DFT results

Ge1 N2 Sr1 [P21/c, no. 14]
functional: r2SCAN shifted to the HSE06 gap
RI at 589 nm (vibration direction 5° from a): 2.20
n(589 nm) nearly ⊥ ab: 2.23
index of refraction for b-polarized light (589 nm): 2.26

Ca1 O4 Y2 [Fd-3m, no. 227]
functional: rSCAN
calculated energy band gap: 4.79 eV

Co1 Cr1 Rb2 Se4 [Fddd, no. 70]
functional: r2SCAN+rVV10
m*_DOS (electrons): 4.6 mₑ
conduction band effective density of states Nc at 300 K: 2.5e+20 per cm³
CB1–CB2 separation within the CBM spin channel: 0.05 eV
effective mass of a hole (m*h): 3.0 mₑ
density of states effective mass of holes: 6.8 mₑ
effective density of states at the valence band edge at 300 K: 4.4e+20 per cm³

Au1 Sc6 Zn5 [Cmmm, no. 65]
functional: r2SCAN
volume-specific absorption cross-section σ_abs/V of a small sphere in H₂O (400–700 nm): 19 μm²/μm³
volume-specific absorption cross-section σ_abs/V of a small sphere in H₂O (700–1350 nm): 7.9 μm²/μm³

Be1 Cd1 P4 Si2 [I-4, no. 82]
functional: HSE06 with spin-orbit coupling where it matters, averaged at 300 K, over all directions
average hole effective mass (HSE06): 0.53 mₑ

amorphous SiO2, Cr on Si's site, mean over sites
functional: HSE06
remark: this method failed its lab check; a learned potential made the glass; HSE06 spreads holes too much in silica
Hubbard correlation energy U_eff of the center with charge +1: 1.92 eV
Hubbard correlation energy U_eff of the center with charge 0: 2.87 eV
Hubbard correlation energy U_eff of the center with charge -1: 2.74 eV

CuNiPtS4 [Imma]
functional: r2SCAN
EFG tensor eigenvalue Vzz for Cu: 0.27 ×10²¹ V/m²
electric field gradient asymmetry η at the copper nucleus: 0.75
magnitude of CQ(Cu): 1.43 MHz
highest ν_NQR(Cu): 0.780 MHz
EFG tensor eigenvalue Vzz for Ni: -2.02 ×10²¹ V/m²
electric field gradient asymmetry η at the nickel nucleus: 0.22

Be1 F6 Lu1 Rb1 [P21/m, no. 11]
functional: r2SCAN
formation energy per atom: -3.86 eV/atom

ordered Hf0.5Zr0.5S2 [P2/m, no. 10], -1.6% equibiaxial strain in (001)
functional: r2SCAN+D3(BJ)
volume: 21.8 Å³ per atom

Mg3Ag3Sn [P63/m]
functional: r2SCAN
total DOS at the Fermi energy calculated with SOC: 0.29 per eV per atom

orthorhombic zinc germanium nitride [Pna21, no. 33]
functional: r2SCAN
modulus of rigidity: 104 GPa
elastic modulus (E): 262 GPa

Ag1 Co2 Mn1 N1 [P4/mmm, no. 123]
functional: PBEsol+DMFT
maximum long-time d-shell magnetic moment in the paramagnetic phase: 3.526 μ_B
maximum short-time (τ = 0) d-shell moment: 3.691 μ_B